- Cd2SnSiP4 (I-4): Boltzmann equation in r2SCAN wave-like tunneling fraction of the lattice thermal conductivity at 300 K from the Boltzmann transport equation with r2SCAN 0.00 %, r2SCAN Boltzmann-transport lattice thermal conductivity anisotropy (highest/lowest direction) at 300 K 1.13, lattice thermal conductivity along the least conductive direction at 300 K (BTE, r2SCAN) 10.94 W/m-K, average frequency-normalised phonon linewidth at 300 K (Boltzmann transport, r2SCAN) 1.00 %, average κ_L (r2SCAN, 300 K) 11.9 W/m-K
- RaTaNbSe4 (Pm): Boltzmann equation in r2SCAN wave-like tunneling fraction of the lattice thermal conductivity at 300 K from the Boltzmann transport equation with r2SCAN 9.00 %, average frequency-normalised phonon linewidth at 300 K (Boltzmann transport, r2SCAN) 1.70 %
- In3GaO6 (R-3): Boltzmann equation in r2SCAN wave-like tunneling fraction of the lattice thermal conductivity at 300 K from the Boltzmann transport equation with r2SCAN 5.26 %, r2SCAN Boltzmann-transport lattice thermal conductivity anisotropy (highest/lowest direction) at 300 K 1.19, lattice thermal conductivity along the least conductive direction at 300 K (r2SCAN) 10.5 W/m-K, average frequency-normalised phonon linewidth at 300 K (Boltzmann transport, r2SCAN) 1.96 %, lattice thermal conductivity (κ_xx + κ_yy + κ_zz)/3 at 300 K (r2SCAN, BTE) 11.79 W/m-K
- FeSi2 (Cmce): Boltzmann equation in r2SCAN wave-like tunneling fraction of the lattice thermal conductivity at 300 K from the Boltzmann transport equation with r2SCAN 3.00 %, r2SCAN Boltzmann-transport lattice thermal conductivity anisotropy (highest/lowest direction) at 300 K 1.02, lattice thermal conductivity along the least conductive direction at 300 K (BTE, r2SCAN) 26.59 W/m-K, average frequency-normalised phonon linewidth at 300 K (Boltzmann transport, r2SCAN) 0.30 %, lattice thermal conductivity (κ_xx + κ_yy + κ_zz)/3 at 300 K (r2SCAN, BTE) 26.91 W/m-K; vs lab value: thermal conductivity = 4 W/(m K) (β, 300 K, lattice part, n-type)
- TbBS3 (Pna21): Boltzmann equation in r2SCAN wave-like tunneling fraction of the lattice thermal conductivity at 300 K from the Boltzmann transport equation with r2SCAN 8.00 %, r2SCAN Boltzmann-transport lattice thermal conductivity anisotropy (highest/lowest direction) at 300 K 1.27, lattice thermal conductivity along the least conductive direction at 300 K (BTE, r2SCAN) 1.74 W/m-K, average frequency-normalised phonon linewidth at 300 K (Boltzmann transport, r2SCAN) 2.20 %, average κ_L (r2SCAN, 300 K) 2.04 W/m-K
- rock-salt AlN: Boltzmann equation in r2SCAN wave-like tunneling fraction of the lattice thermal conductivity at 300 K from the Boltzmann transport equation with r2SCAN 0.81 %, r2SCAN Boltzmann-transport lattice thermal conductivity anisotropy (highest/lowest direction) at 300 K 1.00, lattice thermal conductivity along the least conductive direction at 300 K (BTE, r2SCAN) 75.34 W/m-K, average frequency-normalised phonon linewidth at 300 K (Boltzmann transport, r2SCAN) 0.81 %, lattice thermal conductivity (κ_xx + κ_yy + κ_zz)/3 at 300 K (r2SCAN, BTE) 75.34 W/m-K, r²SCAN κ_l,avg at T = 300 K and grain size d = 20 nm 22.6 W/m-K; vs lab value: AlN (phase not stated): thermal conductivity = 180 W/(m K) (ceramic, sintered with 8% Y2O3, yttrium aluminate second phase)
- BaPbHf2(BO3)4 (R32): Boltzmann equation in r2SCAN wave-like tunneling fraction of the lattice thermal conductivity at 300 K from the Boltzmann transport equation with r2SCAN 20.53 %, r2SCAN Boltzmann-transport lattice thermal conductivity anisotropy (highest/lowest direction) at 300 K 1.19, lattice thermal conductivity along the least conductive direction at 300 K (BTE, r2SCAN) 1.61 W/m-K, mean phonon Γ/ω (r2SCAN, 300 K) 3.2 %, lattice thermal conductivity (κ_xx + κ_yy + κ_zz)/3 at 300 K (r2SCAN, BTE) 1.81 W/m-K
- MgCdZn2Te4 (I-42m): Boltzmann equation in r2SCAN+rVV10 wave-like tunneling fraction of the lattice thermal conductivity at 300 K from the Boltzmann transport equation with r2SCAN 1.43 %, r2SCAN Boltzmann-transport lattice thermal conductivity anisotropy (highest/lowest direction) at 300 K 1.13, vdW-corrected r2SCAN phonon thermal conductivity κ_ph in the direction of poorest heat conduction at 300 K 5.77 W/m-K, average frequency-normalised phonon linewidth at 300 K (Boltzmann transport, r2SCAN) 1.15 %, lattice thermal conductivity (κ_xx + κ_yy + κ_zz)/3 at 300 K (r2SCAN, BTE) 6.25 W/m-K
- BiInS3 (P21/m): Boltzmann equation in r2SCAN+rVV10 wave-like tunneling fraction of the lattice thermal conductivity at 300 K from the Boltzmann transport equation with r2SCAN 13.79 %, lattice thermal conductivity anisotropy κ_max/κ_min at 300 K (dispersion-corrected r2SCAN) 2.32, vdW-corrected r2SCAN phonon thermal conductivity κ_ph in the direction of poorest heat conduction at 300 K 1.02 W/m-K, r2SCAN+vdW average phonon linewidth-to-frequency ratio at 300 K 4.0 %, lattice thermal conductivity (κ_xx + κ_yy + κ_zz)/3 at 300 K (r2SCAN, BTE) 1.74 W/m-K
- VS (P63/mmc): Boltzmann equation in r2SCAN wave-like tunneling fraction of the lattice thermal conductivity at 300 K from the Boltzmann transport equation with r2SCAN 0.73 %, mean phonon Γ/ω (r2SCAN, 300 K) 0.8 %
- stannite-type Cu2ZnSiTe4: Boltzmann equation in r2SCAN+rVV10 wave-like tunneling fraction of the lattice thermal conductivity at 300 K from the Boltzmann transport equation with r2SCAN 1.00 %, r2SCAN Boltzmann-transport lattice thermal conductivity anisotropy (highest/lowest direction) at 300 K 1.25, lattice thermal conductivity along the least conductive direction at 300 K (BTE, r2SCAN) 8.03 W/m-K, average frequency-normalised phonon linewidth at 300 K (Boltzmann transport, r2SCAN) 1.10 %, lattice thermal conductivity (κ_xx + κ_yy + κ_zz)/3 at 300 K (r2SCAN, BTE) 9.36 W/m-K, direction-averaged lattice thermal conductivity κ_L for 20 nm grains at 300 K from dispersion-corrected r2SCAN 2.068 W/m-K
- LaAgOTe (P4/nmm): Boltzmann equation in r2SCAN wave-like tunneling fraction of the lattice thermal conductivity at 300 K from the Boltzmann transport equation with r2SCAN 9.92 %, r2SCAN Boltzmann-transport lattice thermal conductivity anisotropy (highest/lowest direction) at 300 K 2.58, lattice thermal conductivity along the least conductive direction at 300 K (BTE, r2SCAN) 0.67 W/m-K, mean phonon Γ/ω (r2SCAN, 300 K) 7.2 %, lattice thermal conductivity (κ_xx + κ_yy + κ_zz)/3 at 300 K (r2SCAN, BTE) 1.37 W/m-K
- Ba3Fe2O6 (I4/mmm): Boltzmann equation in r2SCAN wave-like tunneling fraction of the lattice thermal conductivity at 300 K from the Boltzmann transport equation with r2SCAN 10.54 %, average frequency-normalised phonon linewidth at 300 K (Boltzmann transport, r2SCAN) 3.71 %
- SrMg(TeO3)2 (P2_1/c): Boltzmann equation in r2SCAN wave-like tunneling fraction of the lattice thermal conductivity at 300 K from the Boltzmann transport equation with r2SCAN 36.00 %, r2SCAN Boltzmann-transport lattice thermal conductivity anisotropy (highest/lowest direction) at 300 K 1.56, lattice thermal conductivity along the least conductive direction at 300 K (BTE, r2SCAN) 0.98 W/m-K, average frequency-normalised phonon linewidth at 300 K (Boltzmann transport, r2SCAN) 4.20 %, average κ_L (r2SCAN, 300 K) 1.17 W/m-K
- Ca2Ta2O7 (Fd-3m): Boltzmann equation in r2SCAN wave-like tunneling fraction of the lattice thermal conductivity at 300 K from the Boltzmann transport equation with r2SCAN 19.93 %, r2SCAN Boltzmann-transport lattice thermal conductivity anisotropy (highest/lowest direction) at 300 K 1.00, lattice thermal conductivity along the least conductive direction at 300 K (BTE, r2SCAN) 3.25 W/m-K, average frequency-normalised phonon linewidth at 300 K (Boltzmann transport, r2SCAN) 3.54 %, average κ_L (r2SCAN, 300 K) 3.2 W/m-K
- AgCuHgSiTe4 (I-4): Boltzmann equation in r2SCAN wave-like tunneling fraction of the lattice thermal conductivity at 300 K from the Boltzmann transport equation with r2SCAN 8.08 %, r2SCAN Boltzmann-transport lattice thermal conductivity anisotropy (highest/lowest direction) at 300 K 1.02, lattice thermal conductivity along the least conductive direction at 300 K (BTE, r2SCAN) 0.98 W/m-K, average frequency-normalised phonon linewidth at 300 K (Boltzmann transport, r2SCAN) 4.70 %, lattice thermal conductivity (κ_xx + κ_yy + κ_zz)/3 at 300 K (r2SCAN, BTE) 0.99 W/m-K
- AgCuCdSiTe4 (I-4): Boltzmann equation in r2SCAN+rVV10 wave-like tunneling fraction of the lattice thermal conductivity at 300 K from the Boltzmann transport equation with r2SCAN 4.31 %, r2SCAN Boltzmann-transport lattice thermal conductivity anisotropy (highest/lowest direction) at 300 K 1.19, lattice thermal conductivity along the least conductive direction at 300 K (BTE, r2SCAN) 1.73 W/m-K, average frequency-normalised phonon linewidth at 300 K (Boltzmann transport, r2SCAN) 3.06 %, lattice thermal conductivity (κ_xx + κ_yy + κ_zz)/3 at 300 K (r2SCAN, BTE) 1.95 W/m-K
- Mg3Sb2 (P-3m1): Boltzmann equation in r2SCAN+rVV10 wave-like tunneling fraction of the lattice thermal conductivity at 300 K from the Boltzmann transport equation with r2SCAN 8.74 %, r2SCAN Boltzmann-transport lattice thermal conductivity anisotropy (highest/lowest direction) at 300 K 1.02, lattice thermal conductivity along the least conductive direction at 300 K (BTE, r2SCAN) 1.54 W/m-K, average frequency-normalised phonon linewidth at 300 K (Boltzmann transport, r2SCAN) 6.02 %, lattice thermal conductivity (κ_xx + κ_yy + κ_zz)/3 at 300 K (r2SCAN, BTE) 1.55 W/m-K; vs lab value: thermal conductivity = 1.4 W/(m K) (300 K, lattice part, undoped p-type, approximate)
- AlSiCN (P3m1): Boltzmann equation in r2SCAN+rVV10 wave-like tunneling fraction of the lattice thermal conductivity at 300 K from the Boltzmann transport equation with r2SCAN 0.02 %, r2SCAN Boltzmann-transport lattice thermal conductivity anisotropy (highest/lowest direction) at 300 K 1.45, lattice thermal conductivity along the least conductive direction at 300 K (BTE, r2SCAN) 237.84 W/m-K, average frequency-normalised phonon linewidth at 300 K (Boltzmann transport, r2SCAN) 0.18 %, direction-averaged lattice thermal conductivity κ_L at 300 K from dispersion-corrected r2SCAN 309.4 W/m-K
- CuMg2GaSe4 (I-42m): Boltzmann equation in r2SCAN wave-like tunneling fraction of the lattice thermal conductivity at 300 K from the Boltzmann transport equation with r2SCAN 2.07 %, r2SCAN Boltzmann-transport lattice thermal conductivity anisotropy (highest/lowest direction) at 300 K 1.08, lattice thermal conductivity along the least conductive direction at 300 K (BTE, r2SCAN) 5.49 W/m-K, mean phonon Γ/ω (r2SCAN, 300 K) 1.6 %, lattice thermal conductivity (κ_xx + κ_yy + κ_zz)/3 at 300 K (r2SCAN, BTE) 5.77 W/m-K
- inverse spinel Mg2SnO4 (Imma): Boltzmann equation in r2SCAN wave-like tunneling fraction of the lattice thermal conductivity at 300 K from the Boltzmann transport equation with r2SCAN 1.57 %, r2SCAN Boltzmann-transport lattice thermal conductivity anisotropy (highest/lowest direction) at 300 K 1.40, lattice thermal conductivity along the least conductive direction at 300 K (BTE, r2SCAN) 20.77 W/m-K, average frequency-normalised phonon linewidth at 300 K (Boltzmann transport, r2SCAN) 0.85 %, average κ_L (r2SCAN, 300 K) 23.84 W/m-K
- LiCd2InTe4 (I-42m): Boltzmann equation in r2SCAN+rVV10 wave-like tunneling fraction of the lattice thermal conductivity at 300 K from the Boltzmann transport equation with r2SCAN 1.79 %, r2SCAN Boltzmann-transport lattice thermal conductivity anisotropy (highest/lowest direction) at 300 K 1.05, lattice thermal conductivity along the least conductive direction at 300 K (BTE, r2SCAN) 3.48 W/m-K, average frequency-normalised phonon linewidth at 300 K (Boltzmann transport, r2SCAN) 1.88 %, lattice thermal conductivity (κ_xx + κ_yy + κ_zz)/3 at 300 K (r2SCAN, BTE) 3.54 W/m-K
- Sr3SiO5 (P4/ncc): Boltzmann equation in r2SCAN wave-like tunneling fraction of the lattice thermal conductivity at 300 K from the Boltzmann transport equation with r2SCAN 28.22 %, lattice thermal conductivity anisotropy κ_max/κ_min at 300 K (r2SCAN) 1.25, lattice thermal conductivity along the least conductive direction at 300 K (r2SCAN) 1.54 W/m-K, mean phonon Γ/ω (r2SCAN, 300 K) 3.3 %, lattice thermal conductivity (κ_xx + κ_yy + κ_zz)/3 at 300 K (r2SCAN, BTE) 1.80 W/m-K